{"formula": "K7TaAs4", "sg": "Pmn21", "case": "neutral vacant As site (8-fold site), 24-atom cell, μ_i = μ_i(pure element)", "xc": "SevenNet-l3i5 (machine-learned potential)", "defect formation energy [eV]": 2.50}
{"formula": "ordered Mg0.5Cd0.5Te0.75Se0.25", "sg": "P-4m2", "case": "neutral vacant Cd site, at the Cd-rich extreme", "xc": "r²SCAN+rVV10", "defect formation energy [eV]": 2.97}
{"formula": "Hf3ZrO8", "sg": "C2/m", "case": "neutral O vacancy (site 3 of 3), 36-atom cell, from the pure elements", "xc": "r²SCAN+rVV10", "remark": "doubtful: it includes the strain energy of another functional's geometry", "defect formation energy [eV]": 7.37}
{"formula": "In5GaP3As3", "sg": "Pm", "case": "neutral vacant In site (site 2 of 5), 24-atom cell, μ_i = μ_i(pure element)", "xc": "r2SCAN meta-GGA", "remark": "doubtful", "defect formation energy [eV]": 3.76}
{"formula": "VNi5In", "sg": "P4/mmm", "case": "neutral antisite vanadium on the Ni sublattice (10-fold site), 28-atom cell, μ_i = μ_i(pure element)", "xc": "PET-OMat-S (machine-learned potential)", "defect formation energy [eV]": 0.93}
{"formula": "YSc3In2N6", "sg": "P2/m", "case": "neutral antisite Sc on the In sublattice, 24-atom cell, μ_i = μ_i(pure element)", "xc": "r2SCAN meta-GGA", "defect formation energy [eV]": -4.53}
{"formula": "Hf2Ti4In2C", "sg": "I4/mmm", "case": "neutral antisite Ti on the Hf sublattice, 36-atom cell, μ_i = μ_i(pure element)", "xc": "PET-OMAD-S (machine-learned potential)", "remark": "doubtful: it relaxed to a cell whose proportions differ from the given one's by over 8%", "defect formation energy [eV]": -0.03}
{"formula": "Hf2TaSe3Te3", "sg": "Cm", "case": "neutral Ta-on-Hf antisite (next to 2 Se and 4 Te), 27-atom cell, from the pure elements", "xc": "rVV10", "defect formation energy [eV]": 1.72}
{"formula": "Ti3GaC", "sg": "Pm-3m", "case": "neutral Ga vacancy, 40-atom cell, from the pure elements", "xc": "DFT (PBEsol)", "defect formation energy [eV]": 4.15}
{"formula": "ordered In0.375Ga0.625Se0.625S0.375", "sg": "P3m1", "case": "neutral antisite S on the Se sublattice (site 2 of 5), 64-atom cell, μ_i = μ_i(pure element)", "xc": "DFT-LDA", "remark": "doubtful: it includes the strain energy of another functional's geometry", "defect formation energy [eV]": -0.24}
{"formula": "CaMg4Sn3", "sg": "P4/mmm", "case": "neutral Ca-on-Sn antisite (8-fold site), 32-atom cell, from the pure elements", "xc": "r2SCAN meta-GGA", "defect formation energy [eV]": 3.82}
{"formula": "PdAuO2", "sg": "P63/mmc", "case": "neutral Pd vacancy, 32-atom cell, from the pure elements", "xc": "MACE-MPA-0 (machine-learned potential)", "defect formation energy [eV]": 0.82}
{"formula": "NbMoCu2Al8", "sg": "P312", "case": "neutral vacant Cu site (next to 9 Al and 3 Mo), 36-atom cell, μ_i = μ_i(pure element)", "xc": "PET-MAD-S 1.6 (machine-learned potential)", "defect formation energy [eV]": 1.37}
{"formula": "Ti3PtSe6", "sg": "R-3", "case": "neutral Pt-on-Se antisite, 30-atom cell, from the pure elements", "xc": "TM", "remark": "doubtful: it includes the strain energy of another functional's geometry", "defect formation energy [eV]": 1.96}
{"formula": "cuprous telluride", "sg": "C2/m", "case": "neutral vacant Cu site (9-fold site), Te-rich limit, 24-atom supercell", "xc": "PET-MAD-S 1.6 (machine-learned potential)", "remark": "doubtful: it includes the strain energy of another functional's geometry", "defect formation energy [eV]": 0.07}
{"formula": "Ba2AgCd", "sg": "Amm2", "case": "neutral Ba vacancy, Ba-rich", "xc": "r2SCAN meta-GGA", "defect formation energy [eV]": 1.50}